Calculated properties

sodium hexachlorotitanate(IV) [Fm3̄m, no. 225]
functional: PET-MAD-S 1.6 (machine-learned potential)
cell volume: 882.1 Å³
number of atoms in the cell: 36